DFT results

- tetragonal CoNi₄Ag₃ (space group P4mm): PET-OMat-S (machine-learned potential) unit cell volume (8 atoms) 107.2 Å³
- orthorhombic Hf₂Sn (space group Fmmm): optB88-vdW unit cell volume 266.8 Å³, number of atoms in the cell 12, volume per atom 22.23 Å³
- orthorhombic ZnBeO₂ (space group Pna2₁): r²SCAN+rVV10 unit cell volume 142.9 Å³, number of atoms in the cell 16
- tetragonal CoNi₃Ge₂ (space group P4mm): LAK unit cell volume (Z = 1) 75.03 Å³